Calculated properties

| compound | symmetry | theory | remark | result |
|---|---|---|---|---|
| Mo₂Pr₃N₆ | I4/mmm, #139 | DFT-r2SCAN | - | cell volume V (22 atoms) 313.7 Å³ |
| cuprous aluminum tetrabromide (CuAlBr₄) | I-4, #82 | DFT-r2SCAN | - | cell volume V (12 atoms) 354.2 Å³ |
| AgSr | Cmcm, #63 | DFT-r2SCAN | - | cell volume V (Z = 4) 253.2 Å³ |
| Sn₂SrCs₂Se₂S₂ | C2/m, #12 | DFT-r2SCAN | - | cell volume V (18 atoms) 615.5 Å³; volume per atom 34.19 Å³ |
| Y₂CN₂O₂ | P6₃/mmc, #194 | MACE-MPA-0 (machine-learned potential) | - | cell volume V 200.4 Å³; number of formula units Z 2 |
| ordered Hf₀.₂₅Zr₀.₇₅O₂ | P-42m, #111 | DFT-PBE | - | cell volume V (12 atoms) 137.9 Å³ |
| Y2TeO6 | P321 | DFT-HSE06 | - | cell volume V (Z = 3) 367.7 Å³ |
| 3C-carborundum | - | DFT (LDA) | - | cell volume V 80.59 Å³; number of formula units Z 4; volume per atom 10.07 Å³ |
| Ba₄P₂ClBr | P2/m, #10 | PET-OMat-S (machine-learned potential) | - | cell volume V (8 atoms) 299.6 Å³; volume per atom 37.45 Å³ |
| Zr₄Tl₂N₃ | R-3m, #166 | DFT-r2SCAN | - | cell volume V (hexagonal axes) 438.2 Å³; number of atoms in the cell 27; volume per atom 16.23 Å³ |
| IrLi₅O₄ | C2/m, #12 | DFT-PBEsol | - | cell volume V 199.4 Å³; number of formula units Z 2 |
| ordered Ta₀.₅Nb₀.₅Co₃ | P4/mmm, #123 | DFT-PBEsol | - | cell volume V (8 atoms) 92.17 Å³ |
| BaZn2O3 | Immm | HSEsol | - | cell volume V 154.4 Å³; number of atoms in the cell 12; volume per atom 12.87 Å³ |
| Fe₃O₄F | C2, #5 | r2SCAN+U | - | cell volume V (32 atoms) 335.0 Å³ |
| Cr2O3 | R-3c | optB88-vdW | - | cell volume V (hexagonal axes) 289.5 Å³; number of formula units Z 6 |
| Ca₂BaPAs | P4mm, #99 | PET-OMat-S+D3(BJ) (machine-learned potential) | - | cell volume V (Z = 1) 176.7 Å³ |
| PdBaSe | P2₁3, #198 | DFT-r2SCAN | - | cell volume V 324.8 Å³; number of formula units Z 4 |
| CrCdO₂ | P4/mmm, #123 | vdW-DF-C09 | not the ground state | cell volume V 47.53 Å³; number of atoms in the cell 4 |
| KAlC₂N₄ | Pnma, #62 | r2SCAN+rVV10 | - | cell volume V 504.6 Å³; number of atoms in the cell 32; volume per atom 15.77 Å³ |
| AlGaLa₂S₆ | P4/mmm, #123 | MACE-MPA-0 (machine-learned potential) | - | cell volume V 207.8 Å³; number of formula units Z 1 |
| caesium azide (CsN₃) | R-3m, #166 | PBEsol+D3(BJ) | - | cell volume V (hexagonal axes, 12 atoms) 306.9 Å³ |
| TaTiN₃ | Amm2, #38 | DFT-r2SCAN | - | cell volume V (80 atoms) 972.0 Å³ |
| Mg₂Ge₄S₃Se₃ | Cm, #8 | DFT-r2SCAN | - | cell volume V 510.7 Å³; number of formula units Z 2 |
| Ir₄MnY₂Si₃ | P-4m2, #115 | DFT-r2SCAN | - | cell volume V 167.7 Å³; number of atoms in the cell 10 |